Computed values

We ran HSE06 + SOC on electrons in Ag2SiTe2Se in Cmc21 and found that its highest power factor over relaxation time (with a coefficient of at least 100 microvolt per K, 300 K) is 1.7 ×10¹⁰ W/(m K² s).
We ran HSE06 + SOC on electron transport in HfTi₂O₆ in No. 12 and found that its highest power factor over relaxation time (300 K) is 9.5 ×10¹⁰ W/(m K² s), its highest power factor over relaxation time (600 K) is 23 ×10¹⁰ W/(m K² s) and its highest power factor over relaxation time (900 K) is 34 ×10¹⁰ W/(m K² s).
We ran HSE06 + SOC on electrons in Ag2BeSnS4 in I-42m and found that its highest power factor over relaxation time (with a coefficient of at least 100 microvolt per K, 300 K) is 2.0 ×10¹⁰ W/(m K² s), its highest power factor over relaxation time (with a coefficient of at least 100 microvolt per K, 600 K) is 6.0 ×10¹⁰ W/(m K² s) and its highest power factor over relaxation time (with a coefficient of at least 100 microvolt per K, 900 K) is 26 ×10¹⁰ W/(m K² s).
We ran HSE06 + SOC on electron transport in Li₂CaTa₂O₇ in No. 63 and found that its highest power factor over relaxation time (300 K) is 9.2 ×10¹⁰ W/(m K² s), its highest power factor over relaxation time (600 K) is 23 ×10¹⁰ W/(m K² s) and its highest power factor over relaxation time (900 K) is 36 ×10¹⁰ W/(m K² s).
When electron transport in ZnSnAs₂ (zinc tin diarsenide) in No. 160 is calculated with HSE06 + SOC, the highest power factor over relaxation time (with a coefficient of at least 100 microvolt per K, 300 K) is 1.4 ×10¹⁰ W/(m K² s) and the highest power factor over relaxation time (with a coefficient of at least 100 microvolt per K, 600 K) is 26 ×10¹⁰ W/(m K² s).
When electrons in BaAuTeF in P4/nmm is calculated with HSE06 + SOC, the highest power factor over relaxation time (300 K) is 4.0 ×10¹⁰ W/(m K² s), the highest power factor over relaxation time (600 K) is 11 ×10¹⁰ W/(m K² s) and the highest power factor over relaxation time (900 K) is 19 ×10¹⁰ W/(m K² s).
When hole carriers in BaLa₂TiN₄ in No. 63 is calculated with HSE06 + SOC, the highest power factor over relaxation time (300 K) is 12 ×10¹⁰ W/(m K² s), the highest power factor over relaxation time (600 K) is 20 ×10¹⁰ W/(m K² s) and the highest power factor over relaxation time (900 K) is 27 ×10¹⁰ W/(m K² s).
When hole carriers in Cu₂MgSiS₄ in No. 121 is calculated with HSE06 + SOC, the highest power factor over relaxation time (300 K) is 18 ×10¹⁰ W/(m K² s), the highest power factor over relaxation time (600 K) is 54 ×10¹⁰ W/(m K² s) and the highest power factor over relaxation time (900 K) is 80 ×10¹⁰ W/(m K² s).